First-principles data

r2SCAN meta-GGA run on CuLuO2 [R-3m], (01-15) surface plane, terminated by a half layer of LuO2, with Cu beneath, from the bulk band edges finished: surface ionization potential (IP) = 5.3 eV
r2SCAN+U run on GaMoF6 [R-3], (0001) surface, ending in half a plane of Ga over 3 F, from the bulk band edges finished: surface ionization potential (IP) = 7.6 eV
r2SCAN+rVV10 run on Al4SbAs3 [P-43m], (210) surface plane, terminated by a half layer of SbAs, with Al beneath, from the bulk band edges finished: surface ionization potential (IP) = 5.7 eV
HISS run on monoclinic GeO2, (001) surface plane, t_film = 4.4 Å finished: surface ionization potential (IP) = 8.9 eV
r2SCAN meta-GGA run on Nb2ZnSr3O9 [P-3m1], (01-12) surface plane finished: surface ionization potential (IP) = 5.8 eV
r2SCAN meta-GGA run on K2Pd3S4 [Fddd], (001) surface finished: surface ionization potential (IP) = 4.0 eV
HSE06 hybrid DFT run on fluorite-type RaF2, (111) surface plane, t_film = 11.0 Å finished: surface ionization potential (IP) = 8.4 eV
r2SCAN meta-GGA run on Sr2Cu3O4Cl2 [I4/mmm], (103) surface, ending in half a plane of Cu over O2Cl, from the bulk band edges finished: surface ionization potential (IP) = 4.3 eV
r2SCAN+U run on paraelectric hexagonal MnYO3, (10-11) surface plane, terminated by a half layer of Y, with 2 O beneath, from the bulk band edges finished: surface ionization potential (IP) = 4.0 eV
HISS run on Y2Te3 [Fddd], (001) surface plane, t_film = 6.4 Å finished: surface ionization potential (IP) = 5.5 eV
r2SCAN meta-GGA run on Cs3Na2SiP3 [Cmce], (001) surface finished: surface ionization potential (IP) = 1.3 eV
r2SCAN meta-GGA run on MgO [F-43m], (110) surface finished: surface ionization potential (IP) = 5.8 eV [experimental value: MgO (Fm-3m): surface ionisation energy 9.1 eV (UPS)]
r2SCAN meta-GGA run on MnSiN2 [Pna21], (010) surface, ending in N over MnSi, from the bulk band edges finished: surface ionization potential (IP) = 4.8 eV
HSE06 hybrid DFT run on hexagonal BaTiO3 [P63/mmc], (10-10) surface, ending in half a plane of Ba2Ti2 over O, from the bulk band edges finished: surface ionization potential (IP) = 4.2 eV
r2SCAN+U+rVV10 run on MnC2O4·2H2O [C2/c], (20-1) surface, ending in MnC2O4 over 2 H, from the bulk band edges finished: surface ionization potential (IP) = 5.6 eV
r2SCAN+rVV10 run on Al3Ba3P5 [R-3c], (10-11) surface plane, Al-terminated, with Al and P beneath, from the bulk band edges finished: surface ionization potential (IP) = 4.8 eV